DFT results

Formula  Space group  Method  Result  experimental value
ordered Sr0.5Ca0.5F  No. 166  PET-MAD-S 1.6 (machine-learned potential)  elastic constant C44 28.98 GPa; Poisson's ratio (Hill average) 0.249; longitudinal speed of sound in a polycrystal 5.308 km/s; transverse speed of sound in a polycrystal 3.070 km/s; elastic Debye temperature 356.6 K  -
O4Pb3  No. 135  PBE+D3  lattice constant a 8.883 Å; lattice constant c 6.719 Å  a = 8.8, c = 6.56 Å (minium)